We ran PET-OMAD-S (machine-learned potential) on rutile-type CaCl<sub>2</sub> and found that its volume of the unit cell is 166.3 Å³, its number of atoms in the cell is 6 and its volume per atom is 27.71 Å³.

When Tl<sub>2</sub>ThSnS<sub>4</sub> in P2/m is calculated with r2SCAN+rVV10, the volume of the conventional unit cell is 221.1 Å³ and the number of formula units Z is 1.

We ran r2SCAN+SOC on TiNb<sub>2</sub>Ta<sub>2</sub>N<sub>5</sub> in P3m1 and found that its unit cell volume (Z = 1) is 106.0 Å³ and its volume per atom is 10.60 Å³.

We ran BEEF-vdW on GePtS<sub>2</sub>Te<sub>2</sub> in P-3m1 and found that its cell volume (6 atoms) is 138.3 Å³.